Computed values

According to LDA, orthorhombic BaI2 has a unit cell volume of 463.9 Å³ and a number of formula units Z of 4.